Calculated properties

* Co2Ir3Mo (#187): PET-OMat-S (machine-learned potential) cell volume V 82.04 Å³, number of formula units Z 1
* CdHg3S4 (P-43m): DFT-PBEsol cell volume V 202.9 Å³, number of formula units Z 1
* Sr2CuO2F2 (Fmmm): DFT (r2SCAN) cell volume V 401.0 Å³, number of formula units Z 4
* face-centered cubic platinum: DFT-PBEsol cell volume V (4 atoms) 60.07 Å³, volume per atom 15.02 Å³
* SrBOF3 (P21/c): DFT (r2SCAN) cell volume V (Z = 4) 277.4 Å³
* ordered BaZr0.5Ti0.5O3 (#38): DFT-PBE cell volume V (20 atoms) 287.4 Å³
* In3PAs2 (#156): GFN1-xTB (tight binding) cell volume V 165.1 Å³, number of formula units Z 1
* CaAl2HfO6 (I41/a): DFT (r2SCAN) cell volume V (Z = 16) 1773 Å³
* Al5InP6 (#21): DFT (r2SCAN) cell volume V (Z = 2) 511.6 Å³, volume per atom 21.32 Å³
* Ba9Ge3N2 (P-3m1): DFT (r2SCAN) cell volume V (14 atoms) 476.3 Å³
* Sn3HgCs2S8 (#19): HSEsol cell volume V 1733 Å³, number of atoms in the cell 56, volume per atom 30.94 Å³
* ScW (P4/nmm): DFT (LDA) cell volume V 74.16 Å³, number of formula units Z 2, volume per atom 18.54 Å³
* NiAl3Zr2 (#166): hybrid DFT (HSE06) cell volume V (hexagonal axes, 18 atoms) 297.4 Å³
* Al2LuYO6 (#148): SevenNet-l3i5 (machine-learned potential) cell volume V (hexagonal axes) 379.6 Å³, number of atoms in the cell 30
* InGeGaTe3 (Fmm2): DFT (LDA) cell volume V 633.1 Å³, number of formula units Z 4, volume per atom 26.38 Å³
* In3CuSb2Te2 (#115): r2SCAN+rVV10 cell volume V 257.9 Å³, number of formula units Z 1, volume per atom 32.24 Å³
* tetragonal AISe: r2SCAN+rVV10 cell volume V (16 atoms) 442.4 Å³, volume per atom 27.65 Å³
* RuLaSi3 (#107): hybrid DFT (HSE06) cell volume V 178.7 Å³, number of atoms in the cell 10, volume per atom 17.87 Å³
* MoSr3O6 (#14): DFT (r2SCAN) cell volume V 293.8 Å³, number of formula units Z 2
* GaPdCsSe3 (#63): r2SCAN+rVV10 cell volume V (Z = 4) 782.6 Å³, volume per atom 32.61 Å³
* Sc4As3Se (Pm-3m): DFT (LDA) cell volume V (Z = 1) 152.9 Å³
* ReTiB3 (#63): DFT-PBEsol cell volume V 178.8 Å³, number of formula units Z 4
* SiSSe (P3m1): MACE-MPA-0+D3(BJ) (machine-learned potential) cell volume V (3 atoms) 58.51 Å³, volume per atom 19.50 Å³
* Pd3Ga (Pm-3m): DFT-PBEsol cell volume V 57.45 Å³, number of atoms in the cell 4